First-principles data

| formula | symmetry | method | resistivity times mean free path along worst axis [×10⁻¹⁶ Ω m²] |
|---|---|---|---|
| Ag3GaZn3 | P-1, no. 2 | r2SCAN | 20.1 |
| Ca2CoGe4Ru3 | P-4m2, no. 115 | r2SCAN | 27.3 |